formula  symmetry  observed  functional  result
CaAl2Si2O8 (CAS2)  P-1  CaAl2Si2O8 (anorthite, P-1): refractive index = 1.59 (at 589 nm, average index), size of the birefringence = 0.013 (single crystal, at 589 nm)  r2SCAN shifted to the HSE06 gap  long-wavelength index of refraction 1.56; high-frequency relative permittivity 2.43; index of refraction at 589 nm 1.57; birefringence in the long-wavelength limit 0.021; optical anisotropy Δn (589 nm) 0.021; Abbe value 74
CaCu2GeSe4  I-42m  -  r2SCAN shifted to the HSE06 gap  long-wavelength index of refraction 2.70; high-frequency relative permittivity 7.30; index of refraction at 589 nm 3.19; birefringence in the long-wavelength limit 0.017; optical anisotropy Δn (589 nm) 0.054; lowest photon energy with direct absorption coefficient α_dir ≥ 1 μm⁻¹ 1.88 eV
sodium thallium strontium bromide (NaTlSr2Br6)  R3  -  r2SCAN+rVV10 shifted to the HSE06 gap  long-wavelength index of refraction 1.78; high-frequency relative permittivity 3.17; index of refraction at 589 nm 1.82; birefringence in the long-wavelength limit 0.021; optical anisotropy Δn (589 nm) 0.023; Abbe value 27
C22H24Cd2N6O14  P-1  -  r2SCAN+rVV10 shifted to the HSE06 gap  long-wavelength index of refraction 1.74; high-frequency relative permittivity 3.03; index of refraction at 589 nm 1.78; birefringence in the long-wavelength limit 0.335; optical anisotropy Δn (589 nm) 0.376; Abbe value 23
RbRuBrCl6  P1  -  r2SCAN+rVV10 shifted to the HSE06 gap  long-wavelength index of refraction 2.14; high-frequency relative permittivity 4.59; index of refraction at 589 nm 2.29; birefringence in the long-wavelength limit 0.567; optical anisotropy Δn (589 nm) 0.646; lowest photon energy with direct absorption coefficient α_dir ≥ 1 μm⁻¹ 1.72 eV
C4H5CdClN2O3  P21/c  -  r2SCAN+rVV10 shifted to the HSE06 gap  long-wavelength index of refraction 1.73; high-frequency relative permittivity 2.99; index of refraction at 589 nm 1.76; birefringence in the long-wavelength limit 0.223; optical anisotropy Δn (589 nm) 0.244; Abbe value 34
HNa2P  Cmcm  -  r2SCAN shifted to the HSE06 gap  long-wavelength index of refraction 2.06; high-frequency relative permittivity 4.26; index of refraction at 589 nm 2.31; birefringence in the long-wavelength limit 0.195; optical anisotropy Δn (589 nm) 0.418; lowest photon energy with direct absorption coefficient α_dir ≥ 1 μm⁻¹ 2.22 eV
AgBa3O8Si2  C2/m  -  r2SCAN shifted to the HSE06 gap  long-wavelength index of refraction 2.10; high-frequency relative permittivity 4.43; index of refraction at 589 nm 2.28; birefringence in the long-wavelength limit 0.439; optical anisotropy Δn (589 nm) 0.984; lowest photon energy with direct absorption coefficient α_dir ≥ 1 μm⁻¹ 1.65 eV